Simulation summary

trigonal VS$_{2}$ (P$\bar{3}$m1, no. 164)
functional: PBE+D3(BJ)
unit-cell volume (3 atoms): 47.84 Å³
volume per atom: 15.95 Å³

tetragonal TaVAl$_{2}$ (P4/mmm, no. 123)
functional: DFT (r2SCAN)
cell volume: 61.59 Å³
number of atoms in the cell: 4

monoclinic Ti$_{2}$SeS$_{3}$ (Pm, no. 6)
functional: r2SCAN+rVV10
cell volume: 120.2 Å³
number of formula units Z: 1
volume per atom: 20.04 Å³

orthorhombic MgCdHg$_{2}$Se$_{4}$ (Amm2, no. 38)
functional: MACE-MPA-0 (machine-learned potential)
unit-cell volume: 478.0 Å³
number of formula units Z: 2

tetragonal KLaSn$_{2}$O$_{6}$ (P4/mmm, no. 123)
functional: DFT (PBEsol)
unit-cell volume: 133.7 Å³
number of atoms in the cell: 10

SrRu3Ga2 (P6/mmm)
functional: DFT (r2SCAN)
cell volume (Z = 1): 106.7 Å³

monoclinic Nb$_{6}$O$_{13}$ (C2/m, no. 12)
functional: DFT (r2SCAN)
volume of the conventional unit cell (38 atoms): 519.1 Å³

rhombohedral CsPt$_{2}$S$_{3}$ (R$\bar{3}$m, no. 166)
functional: r2SCAN+rVV10
cell volume V (hexagonal axes): 907.9 Å³
number of atoms in the cell: 36
volume per atom: 25.22 Å³

SnSiN2 (Cmce)
functional: DFT (r2SCAN)
unit cell volume: 491.8 Å³
number of atoms in the cell: 32

rhombohedral PdCuGe$_{4}$ (R$\bar{3}$m, no. 166)
functional: DFT (PBE)
unit cell volume (hexagonal axes, Z = 3): 325.7 Å³
volume per atom: 18.09 Å³

CsNdTi₂O₆ (P4/mmm)
functional: DFT (PBEsol)
cell volume (Z = 1): 156.8 Å³

HgPbSTe (R3m)
functional: SevenNet-0 (machine-learned potential)
unit cell volume (hexagonal axes, 12 atoms): 423.7 Å³

cubic MgZn$_{3}$Te$_{4}$ (P$\bar{4}$3m, no. 215)
functional: SevenNet-l3i5 (machine-learned potential)
unit-cell volume: 246.5 Å³
number of formula units Z: 1

orthorhombic AuCu$_{2}$Sn (Amm2, no. 38)
functional: PW91
cell volume (Z = 4): 268.3 Å³
volume per atom: 16.77 Å³

Cu (Fm-3m)
functional: PET-OMat-S (machine-learned potential)
unit cell volume: 47.13 Å³
number of atoms in the cell: 4
volume per atom: 11.78 Å³

rhombohedral Al$_{6}$C$_{3}$As$_{2}$ (R$\bar{3}$m, no. 166)
functional: DFT (PBE)
unit cell volume (hexagonal axes, 33 atoms): 504.2 Å³
volume per atom: 15.28 Å³

InSb2S4Cl (C2/m)
functional: DFT (PBE)
cell volume V (Z = 4): 832.0 Å³

orthorhombic Ga$_{2}$STe$_{2}$ (Imm2, no. 44)
functional: DFT (PBEsol)
unit-cell volume: 279.4 Å³
number of formula units Z: 2
volume per atom: 27.94 Å³

tetragonal PdTe (P4$_{2}$/mmc, no. 131)
functional: DFT (r2SCAN)
volume of the conventional unit cell (Z = 2): 109.1 Å³

tetragonal ordered SnS$_{0.2}$Te$_{0.8}$ (I4/mmm, no. 139)
functional: DFT (PBE)
unit cell volume (20 atoms): 628.0 Å³

trigonal MoSeS (P$\bar{3}$m1, no. 164)
functional: GFN1-xTB (tight binding)
remark: doubtful: it relaxed to a cell whose proportions differ from the given one's by over 8%
unit cell volume (Z = 4): 227.9 Å³

wurtzite CdO
functional: AM05
volume of the conventional unit cell (Z = 2): 65.51 Å³

RuCo2Ni2RhAl6 (Pmm2)
functional: hybrid DFT (HSE06)
volume of the unit cell (Z = 1): 146.7 Å³

Ba2IrPtO6 (P-3m1)
functional: DFT (r2SCAN)
conventional cell volume: 153.1 Å³
number of formula units Z: 1

cubic FeRu$_{7}$ (Fm$\bar{3}$m, no. 225)
functional: DFT (r2SCAN)
cell volume: 430.3 Å³
number of formula units Z: 4

monoclinic Mg$_{2}$SnSiO$_{6}$ (Cc, no. 9)
functional: SevenNet-l3i5 (machine-learned potential)
unit-cell volume: 464.4 Å³
number of atoms in the cell: 40

rhombohedral CaGa$_{2}$P$_{2}$ (R$\bar{3}$m, no. 166)
functional: PET-OMat-S (machine-learned potential)
unit cell volume (hexagonal axes): 321.8 Å³
number of atoms in the cell: 15
volume per atom: 21.45 Å³

orthorhombic LaLuAg$_{2}$Cu$_{2}$Zn$_{6}$ (Imm2, no. 44)
functional: hybrid DFT (HSE06)
unit cell volume (24 atoms): 428.5 Å³
volume per atom: 17.86 Å³

orthorhombic In$_{3}$Ga$_{2}$As$_{3}$Sb$_{2}$ (Imm2, no. 44)
functional: TM
unit cell volume: 562.8 Å³
number of formula units Z: 2

tetragonal PbTiO3 (P4mm)
functional: DFT (PBE)
remark: doubtful: it relaxed to a cell whose proportions differ from the given one's by over 8%
volume of the unit cell: 70.33 Å³
number of formula units Z: 1
volume per atom: 14.07 Å³

monoclinic Zn$_{2}$Ge$_{3}$O$_{8}$ (C2/m, no. 12)
functional: MACE-MPA-0+D3(BJ) (machine-learned potential)
conventional cell volume (26 atoms): 276.9 Å³

monoclinic Sr$_{2}$AgAuPSb (Cm, no. 8)
functional: DFT (r2SCAN)
unit-cell volume: 622.9 Å³
number of formula units Z: 4